Compound, Space group, Functional, Result
L12 HfPt3, Pm-3m, LDA, unit cell volume (Z = 1) 61.85 Å³
Gd2MnAu2, Immm, r²SCAN, unit cell volume 231.5 Å³; number of atoms in the cell 10; volume per atom 23.15 Å³
IrPtSi, F-43m, HSE06, unit cell volume 177.7 Å³; number of formula units Z 4
Li2ZnAl2O5, P2_1, r²SCAN, unit cell volume (Z = 2) 207.6 Å³; volume per atom 10.38 Å³
FeSe (iron selenide), I-4m2, r²SCAN+rVV10, unit cell volume (Z = 2) 87.96 Å³; volume per atom 21.99 Å³
SrRuFeO6, P-31c, r²SCAN, unit cell volume 235.9 Å³; number of formula units Z 2
Cu2P2O7 (copper pyrophosphate), C2/m, r²SCAN, unit cell volume 327.8 Å³; number of atoms in the cell 22
VRuCo2, P4/mmm, r²SCAN, unit cell volume 46.20 Å³; number of atoms in the cell 4
Ru3As2, P-3m1, HSE06, unit cell volume 74.73 Å³; number of atoms in the cell 5
LiGaSiO4, C2/m, PBEsol, unit cell volume 264.7 Å³; number of atoms in the cell 28
Ge2Al2S5, P-3m1, LDA, unit cell volume (9 atoms) 162.2 Å³
InAl2P3, P3m1, r²SCAN, unit cell volume (Z = 1) 132.8 Å³
Hg4In3Ga5S16, I-4, r²SCAN+rVV10, unit cell volume 1330 Å³; number of formula units Z 2
CaSb2O4, P4/mmm, r²SCAN+rVV10, unit cell volume (Z = 1) 130.3 Å³
stishovite (silica), P4_2/mnm, BKS (force field), unit cell volume (Z = 2) 45.76 Å³
K4ZrO4, P-43m, HSE06, unit cell volume (9 atoms) 181.1 Å³
CuInC2O6, R-3, PBE+U, unit cell volume (hexagonal axes) 334.1 Å³; number of formula units Z 3; volume per atom 11.14 Å³
MgTa3C, Pm-3m, LDA, unit cell volume 78.06 Å³; number of atoms in the cell 5; volume per atom 15.61 Å³
CaCo5, P6/mmm, BEEF-vdW, unit cell volume (Z = 1) 85.05 Å³
Ag2CrCO2F6, P-1, r²SCAN, unit cell volume 181.7 Å³; number of formula units Z 1; volume per atom 15.14 Å³
L12 PtAu3, -, HSE06, unit cell volume 67.61 Å³; number of formula units Z 1; volume per atom 16.90 Å³
Ca2Ir2Ga3Al, Cm, r²SCAN, unit cell volume 312.2 Å³; number of formula units Z 2
NiAuAg2, R3m, EAM (force field), unit cell volume (hexagonal axes) 189.3 Å³; number of formula units Z 3
Co3AlO6, R3, r²SCAN+U, "unit cell volume (hexagonal axes, Z = 3) 255.3 Å³"